Simulation summary

Task: estimate the r2SCAN + spin-orbit coupling result for NdRuAsO (space group P4/nmm, no. 129) (remark: The undoped crystal's own electrons and holes change the coefficient by 10 μV/K or more up to 10²¹ per cm³ at 300 K, up to 10²¹ at 600 K and up to 10²¹ at 900 K, and the second set's often at heavier doping and lower temperature too. Those values hang on the overlap, and on giving electrons and holes the same relaxation time. r2SCAN can close a real gap. In the DFT code and without spin-orbit coupling, HSE06 gives these bands no gap).
Answer: Seebeck coefficient S_a of the undoped material at room temperature 3 μV/K, Seebeck coefficient S_a of the undoped material at 600 K 4 μV/K, Seebeck coefficient S_a of the undoped material at 900 K 5 μV/K, undoped thermopower at room temperature with ∇T along c -17 μV/K, undoped thermopower at 600 K with ∇T along c -14 μV/K and undoped thermopower at 900 K with ∇T along c -10 μV/K

Task: estimate the HSE06+D3(BJ) result for C6H14N2Te10 (space group P-1, no. 2).
Answer: electron effective mass m* 0.45 m_0

Q: What does r2SCAN with HSE06 band edges give for the point defect V_Si in 2H-silicon carbide (space group P63mc, no. 186)?
A: The charge-state transition level (2+/+) referenced to the VBM is 1.32 eV, the charge-state transition level (2+/+) under the CBM is 1.84 eV, the charge-state transition level (+/−) referenced to the VBM is 1.73 eV, the charge-state transition level (+/−) under the CBM is 1.43 eV, the charge-state transition level (−/2−) referenced to the VBM is 2.45 eV and the charge-state transition level (−/2−) under the CBM is 0.71 eV.

Task: estimate the r2SCAN result for Sc4P3 (space group R-3m, no. 166).
Answer: plasma frequency 2.47 eV, rms electron group velocity at E_F 3.99 ×10⁵ m/s, bulk resistivity × electron mean free path 33.1 ×10⁻¹⁶ Ω m², ω_p,min 1.01 eV, largest intraband plasma frequency 2.94 eV and ρ_0λ along the best axis 23.4 ×10⁻¹⁶ Ω m²

Q: What does r2SCAN+rVV10 give for an AlInN2 (100) [Pmc21] [wurtzite (11-20)]/BaWO4 (001) [I41/a] junction?
A: The ideal work of separation is 1.91 J/m², the smallest cross-interface atomic separation is 1.85 Å and the interface dipole Δ is 1.23 eV.

Task: estimate the strained cells' stresses (r2SCAN+rVV10) result for zirconium diselenide (ZrSe2) (space group P-3m1, no. 164) (temperature: 600, bands: hse06, carriers: electrons, doping: 19).
Answer: longitudinal elastic modulus (AMSET input) 66 GPa

Q: What does r2SCAN give for KTa3O6(TeO3)2 (space group Pbcm, no. 57)?
A: The a-axis hole mass m_h,a is 2.4 m_0 and the b-axis hole mass m_h,b is 13 m_0.

Task: estimate the r2SCAN with HSE06 band edges result for F on S's site in Cu6As4S9 (space group P1) (site 1a at 0.25 0.49 1.01) (remark: further charges may be stable).
Answer: charge-state transition level (0/−) referenced to the VBM 0.31 eV and charge-state transition level (0/−) under the CBM 0.80 eV